scandium antimonide (ScSb) in No. 221 / vdW-DF-cx / DOS within ~0.2 eV of EF: 1.318 states/eV per atom